Calculated properties

With DFT (r2SCAN), we obtain for YAu9Zn3 (space group C2/m) a volume-normalised absorption cross-section of a small spherical particle in water over 400–700 nm of 24 μm²/μm³ and a volume-normalised absorption cross-section of a small spherical particle in water over 700–1350 nm of 3.0 μm²/μm³.
With DFT (r2SCAN), we obtain for LaZnGa3 (space group I4mm) a volume-normalised absorption cross-section of a small spherical particle in water over 400–700 nm of 11 μm²/μm³ and a volume-normalised absorption cross-section of a small spherical particle in water over 700–1350 nm of 4.1 μm²/μm³.
With DFT (r2SCAN), we obtain for InAu3Ag4 (space group C2/m) a volume-normalised absorption cross-section of a small spherical particle in water over 400–700 nm of 27 μm²/μm³ and a volume-normalised absorption cross-section of a small spherical particle in water over 700–1350 nm of 1.7 μm²/μm³.
Calculations on CuZr3S (space group Cmcm) with DFT (r2SCAN) yield a volume-normalised absorption cross-section of a small spherical particle in water over 400–700 nm of 18 μm²/μm³ and a volume-normalised absorption cross-section of a small spherical particle in water over 700–1350 nm of 5.5 μm²/μm³.
With DFT (r2SCAN), we obtain for HfRu2Si (space group Cmcm) a volume-normalised absorption cross-section of a small spherical particle in water over 400–700 nm of 9.5 μm²/μm³ and a volume-normalised absorption cross-section of a small spherical particle in water over 700–1350 nm of 3.6 μm²/μm³.
With DFT (r2SCAN), we obtain for In2MgLa3 (space group P-3m1) a volume-normalised absorption cross-section of a small spherical particle in water over 400–700 nm of 17 μm²/μm³ and a volume-normalised absorption cross-section of a small spherical particle in water over 700–1350 nm of 4.3 μm²/μm³.
With DFT (r2SCAN), we obtain for BiSc6As2P3 (space group C2/m) a volume-normalised absorption cross-section of a small spherical particle in water over 400–700 nm of 12 μm²/μm³ and a volume-normalised absorption cross-section of a small spherical particle in water over 700–1350 nm of 5.0 μm²/μm³.
Calculations on Ga3Co2Sc (space group P6/mmm) with DFT (r2SCAN) yield a volume-normalised absorption cross-section of a small spherical particle in water over 400–700 nm of 14 μm²/μm³ and a volume-normalised absorption cross-section of a small spherical particle in water over 700–1350 nm of 5.7 μm²/μm³.
Calculations on GaZr4C3 (space group P6_3/mmc) with DFT (r2SCAN) yield a volume-normalised absorption cross-section of a small spherical particle in water over 400–700 nm of 16 μm²/μm³ and a volume-normalised absorption cross-section of a small spherical particle in water over 700–1350 nm of 5.4 μm²/μm³.
Calculations on BiYbSr2Na3As2 (space group Amm2) with r²SCAN+rVV10 yield a volume-normalised absorption cross-section of a small spherical particle in water over 400–700 nm of 5.3 μm²/μm³ and a volume-normalised absorption cross-section of a small spherical particle in water over 700–1350 nm of 1.3 μm²/μm³.
Calculations on PdSi4P4 (space group P1) with DFT (r2SCAN) yield a volume-normalised absorption cross-section of a small spherical particle in water over 400–700 nm of 7.9 μm²/μm³ and a volume-normalised absorption cross-section of a small spherical particle in water over 700–1350 nm of 2.6 μm²/μm³.
Calculations on AuLa4GeO (space group Cmcm) with DFT (r2SCAN) yield a volume-normalised absorption cross-section of a small spherical particle in water over 400–700 nm of 22 μm²/μm³ and a volume-normalised absorption cross-section of a small spherical particle in water over 700–1350 nm of 6.0 μm²/μm³.
Calculations on Ta4ZrS8 (space group P6_3/mmc) with DFT (r2SCAN) yield a volume-normalised absorption cross-section of a small spherical particle in water over 400–700 nm of 10 μm²/μm³ and a volume-normalised absorption cross-section of a small spherical particle in water over 700–1350 nm of 3.5 μm²/μm³.
With DFT (r2SCAN), we obtain for RhNi3Mg2 (space group P6_3/mmc) a volume-normalised absorption cross-section of a small spherical particle in water over 400–700 nm of 16 μm²/μm³ and a volume-normalised absorption cross-section of a small spherical particle in water over 700–1350 nm of 4.4 μm²/μm³.
With r²SCAN+rVV10, we obtain for Sn3In3Se8 (space group R-3m) a volume-normalised absorption cross-section of a small spherical particle in water over 400–700 nm of 7.9 μm²/μm³ and a volume-normalised absorption cross-section of a small spherical particle in water over 700–1350 nm of 3.8 μm²/μm³.
Calculations on Sr3Ni6As2P4 (space group Immm) with DFT (r2SCAN) yield a volume-normalised absorption cross-section of a small spherical particle in water over 400–700 nm of 30 μm²/μm³ and a volume-normalised absorption cross-section of a small spherical particle in water over 700–1350 nm of 8.9 μm²/μm³.
With DFT (r2SCAN), we obtain for PtNiSc2C (space group P4/mmm) a volume-normalised absorption cross-section of a small spherical particle in water over 400–700 nm of 21 μm²/μm³ and a volume-normalised absorption cross-section of a small spherical particle in water over 700–1350 nm of 6.6 μm²/μm³.
With DFT (r2SCAN), we obtain for MgMo4Rh5 (space group P4/mmm) a volume-normalised absorption cross-section of a small spherical particle in water over 400–700 nm of 8.2 μm²/μm³ and a volume-normalised absorption cross-section of a small spherical particle in water over 700–1350 nm of 3.0 μm²/μm³.
Calculations on AlGaZn (space group Amm2) with DFT (r2SCAN) yield a volume-normalised absorption cross-section of a small spherical particle in water over 400–700 nm of 4.0 μm²/μm³ and a volume-normalised absorption cross-section of a small spherical particle in water over 700–1350 nm of 1.6 μm²/μm³.
With DFT (r2SCAN), we obtain for Sc8SiTe4Se3 (space group R-3m) a volume-normalised absorption cross-section of a small spherical particle in water over 400–700 nm of 18 μm²/μm³ and a volume-normalised absorption cross-section of a small spherical particle in water over 700–1350 nm of 12 μm²/μm³.
With DFT (r2SCAN), we obtain for Zn2Cu2PtNi2 (space group C2/m) a volume-normalised absorption cross-section of a small spherical particle in water over 400–700 nm of 18 μm²/μm³ and a volume-normalised absorption cross-section of a small spherical particle in water over 700–1350 nm of 4.4 μm²/μm³.
With DFT (r2SCAN), we obtain for GaPdV2 (space group P4/mmm) a volume-normalised absorption cross-section of a small spherical particle in water over 400–700 nm of 11 μm²/μm³ and a volume-normalised absorption cross-section of a small spherical particle in water over 700–1350 nm of 6.0 μm²/μm³.
With DFT (r2SCAN), we obtain for Zr3Ir2Si3 (space group Cmcm) a volume-normalised absorption cross-section of a small spherical particle in water over 400–700 nm of 11 μm²/μm³ and a volume-normalised absorption cross-section of a small spherical particle in water over 700–1350 nm of 5.3 μm²/μm³.
With DFT (r2SCAN), we obtain for Pt2MgCaSi2 (space group P-3m1) a volume-normalised absorption cross-section of a small spherical particle in water over 400–700 nm of 26 μm²/μm³ and a volume-normalised absorption cross-section of a small spherical particle in water over 700–1350 nm of 3.9 μm²/μm³.